DFT results

With DFT-r2SCAN, we obtain for KAl(CO3)2 (R-3) an enthalpy of formation of -2.09 eV/atom.

With DFT-r2SCAN, we obtain for BaB2O4 (R3c) an enthalpy of formation of -2.89 eV/atom.

Calculations on ZrGaAl2 (P4/mmm) with DFT-HSE06 yield an enthalpy of formation of -0.52 eV/atom.

With MACE-MPA-0 (machine-learned potential), we obtain for ScSe4 (P4/mcc) an enthalpy of formation of -0.77 eV/atom.